Simulation summary

La4Li8Nb7O28Ti (Pm, No. 6) was studied in r²SCAN, where its total magnetic moment per formula unit equals 0.00 μB.
CuZn2AlTe4 (I-42m) was studied in r2SCAN+rVV10, where its net moment per formula unit equals 0.00 μB.
Within r²SCAN, H5LiNi3 (Cmcm, No. 63) is found to have a total spin moment of 0.00 μB/formula unit.
Within r²SCAN, O8RuSi3 (Immm, No. 71) (remark: another spin order may be lower) is found to have a net magnetic moment of 2.00 μB per formula unit.